Simulation summary

## AlAs(110) contacted by Sn
r2SCAN with HSE06 band edges results
remark: this method failed a lab check: a barrier's change between two contacts on one III–V crystal; this method failed a lab check: a barrier's change between two nitrides or other such compounds on Si or Ge
Schottky barrier to the conduction band: 0.80 eV
Schottky barrier to the valence band: 1.19 eV

## Sc4AuIn3 (P4/mmm, No. 123)
DFT-r2SCAN results
ΔH_f: -0.61 eV per atom

## Cu3S2Se (R3m, No. 160)
SevenNet-0 (machine-learned potential) results
lowest Γ-point phonon frequency excluding acoustic modes (imaginary reported as negative): 44.26 cm-1

## beryllium phosphide (P42/nmc, No. 137), temperature: 300 K
DFT-r2SCAN results
phonon frequency below which 50% of the heat is carried: 111 cm-1
phonon frequency below which 90% of the heat is carried: 210 cm-1

## RbVBr6 (F-43m, No. 216), uniaxial strain ε = +1.5% along [001]
GLLB-SC results
computed minimum direct band gap: 0.989 eV

## NiAgAl3 (R3m)
MACE-MPA-0 (machine-learned potential) results
ΔH_f: -0.07 eV per atom

## Sc7SiS5 (Cmcm, No. 63), neutral Si vacancy, μ_Si at the Si-rich limit
DFT-r2SCAN results
E_f: 2.57 eV

## palladium(II) bromide (C2/c, No. 15)
r2SCAN+rVV10 results
effective mass of electrons: 0.69 m_e

## Sc6CoIr5 (Cmmm)
DFT-r2SCAN results
average partial charge on scandium by Bader partitioning: 1.60 e
average partial charge on cobalt by Bader partitioning: -0.80 e
average partial charge on iridium by Bader partitioning: -1.76 e

## Rb2NaFeO3 (Cmme, No. 67)
r2SCAN+U results
VB1–VB2 splitting in the spin channel of the VBM: 0.00 eV

## La2Rh4Si4ON (P4/mmm, No. 123), 1/1 superlattice
DFT-PBEsol results
cell volume per atom: 15.7 A^3/atom

## Ba2SnN2 (Cmce)
DFT-r2SCAN results
main component V_zz of the EFG tensor at Sn: 24.6 ×10²¹ V/m²
tin electric field gradient (EFG) asymmetry parameter: 0.23

## In2Ga2PAs3 (P3m1), +2.4% uniaxial strain along [0001]
DFT-PBEsol results
cell volume per atom: 25.1 A^3/atom

## Ga4GeSe7 (Pc, No. 7)
r2SCAN+rVV10 results
energy above hull (E_hull): 15 meV/atom
atomisation energy per atom: 3.53 eV per atom
theoretical density: 4.79 g/cm3

## MnAu2Cl8 (C2/c, No. 15)
r2SCAN+U+rVV10 results
paramagnetic Curie temperature θ_p: -2.1 K

## KTmMgBr6 (P-31c, No. 163)
r2SCAN+rVV10 shifted to the HSE06 gap results
index of refraction at 589 nm for light polarized perpendicular to the c-axis: 1.80
refractive index for 589 nm light polarised parallel to the c-axis: 1.78

## W2Co2NiRh (C2, No. 5), +0.8% (001) biaxial strain
DFT-r2SCAN results
D(E) averaged from about 0.2 eV below to about 0.2 eV above E_F: 0.955 states/eV per atom
energy relative to the unstrained structure: 2.773 meV/atom
⟨σ_∥⟩ (tension positive): 4.268 GPa

## scandium tantalate (Pnc2, No. 30), Sc-on-Ta antisite defect
r2SCAN with HSE06 band edges results
double donor level (2+/1+) above E_v: 0.77 eV
double donor level (2+/1+) below E_c: 4.47 eV
double acceptor level (1-/2-) above E_v: 1.36 eV
double acceptor level (1-/2-) below E_c: 3.88 eV

## InSbS (C2/m, No. 12)
r2SCAN+rVV10 results
u_rms(S) along a at 298 K: 0.143 Å
rms vibrational amplitude of S in the b direction at 298 K: 0.117 Å
root-mean-square displacement of sulfur along the c axis at 298 K: 0.141 Å

## ZnMnAsO6 (P-31c)
r2SCAN+U results
worst-axis ρ_0λ: 70.0 ×10⁻¹⁶ Ω m²
spin polarisation of the current: 100 %

## film of W(100) (Pm-3n) on Co(100) (Fm-3m)
r2SCAN+rVV10 results
W_sep: 5.65 J m-2
minimum interfacial distance: 2.42 Å
contact potential difference Φ(W) − Φ(Co): 0.764 eV

## V2AlN (R-3m), neutral N interstitial, 28-atom cell, from the pure elements
DFT-PBEsol results
E_f: -1.29 eV

## Ag2Cu(SeO3)2 (C2/m, No. 12)
r2SCAN+U+rVV10 results
nearest-neighbour bond length d(Se–O): 1.66 Å
nearest-neighbour bond length d(Cu–O): 1.94 Å
nearest-neighbour bond length d(Ag–O): 2.18 Å

## Pu3Co (010) surface (Cmcm, No. 63), top layer Pu, then 2 Pu
DFT-r2SCAN results
vertical relaxation of surface plutonium (negative towards the centre of the slab): -0.16 Å

## Ba2Ag2SbP (P-6m2), at 600 K
r2SCAN+rVV10 results
remark: These force constants put the top of the spectrum at 240 cm⁻¹, where frozen waves give 228, so the fit is doubtful
a-axis lattice thermal conductivity: 0.95 W/m·K
LTC along the b-axis: 0.95 W/m·K
c-axis phonon thermal conductivity k_ph: 0.79 W/m·K

## Cd2SeS (P3m1, No. 156), S-on-Cd antisite defect, Wyckoff position 1b at (1/3, 2/3, 0.48)
r2SCAN+rVV10 with HSE06 band edges results
double acceptor level (1-/2-) above E_v: 1.50 eV
double acceptor level (1-/2-) below E_c: 0.23 eV

## V7Cr (I4/mmm), (100) surface, 10.4 Å film
r2SCAN+rVV10 results
D(E) averaged from about 0.2 eV below to about 0.2 eV above E_F: 1.460 states/eV per atom

## Y2B2O (R-3m, No. 166)
DFT-r2SCAN results
bulk modulus B: 161 GPa

## Mg6CoVO8 (P4/mmm, No. 123)
DFT-r2SCAN results
Néel temperature: 245 K
MFA critical temperature T_c: 355 K
paramagnetic Curie temperature θ_p: -315 K
total magnon bandwidth W_mag: 68 meV
speed of the fastest magnons: 28 km/s
lowest magnon velocity: 15 km/s

## K4Ge(P2S6)2 (C2/c), on the r2SCAN+rVV10 structure
DFT-HSE06 results
computed band gap: 3.18 eV
observed: K4Ge(P2S6)2 (monoclinic): band gap 3.0 eV (single crystal)

## Au7In2Bi (Cmmm, No. 65)
DFT-r2SCAN results
average Bader volume of Au: 22.4 Å³
average Bader volume of In: 20.9 Å³
average Bader volume of Bi: 24.3 Å³

## Tl2CrV2Se6 (C2/m, No. 12)
DFT-r2SCAN results
abs(m_spin) on Cr (SOC): 2.91 μ_B
abs(m_spin) on V (SOC): 1.72 μ_B
total spin mag. moment incl. SO coupling: 6.07 μB per formula unit